Calculated properties

* SrSb (P6_3/mmc): r2SCAN, for the best-conducting or the mean polarisation ħω at interband Im ε = 1 (best-conducting or mean polarization) 1.86 eV
* HgI4 (C222): r2SCAN+rVV10, for the best-conducting or the mean polarisation ħω at interband Im ε = 1 (best-conducting or mean polarization) 2.16 eV
* LiBiNb2S4 (R-3m): r2SCAN+rVV10, for the best-conducting or the mean polarisation ħω at interband Im ε = 1 (best-conducting or mean polarization) 0.45 eV, lowest plasmon energy for the most conductive or the average polarisation 3.92 eV
* RbTh2Se6 (Immm): r2SCAN+rVV10, for the best-conducting or the mean polarisation ħω at interband Im ε = 1 (best-conducting or mean polarization) 1.58 eV, lowest plasmon energy for the most conductive or the average polarisation 12.12 eV
* SrAs (P-62m), wavelength: 633, thickness: 10: PBEsol, for the best-conducting or the mean polarisation ħω at interband Im ε = 1 (best-conducting or mean polarization) 1.38 eV
* KZrS2 (R-3m): r2SCAN+rVV10, for the best-conducting or the mean polarisation ħω at interband Im ε = 1 (best-conducting or mean polarization) 2.62 eV, lowest plasmon energy for the most conductive or the average polarisation 1.76 eV
* PdBr2F (Immm): r2SCAN+rVV10, for the best-conducting or the mean polarisation ħω at interband Im ε = 1 (best-conducting or mean polarization) 1.02 eV
* K2Ag2Cl (P4/mmm): r2SCAN, for the best-conducting or the mean polarisation ħω at interband Im ε = 1 (best-conducting or mean polarization) 4.05 eV, lowest plasmon energy for the most conductive or the average polarisation 3.41 eV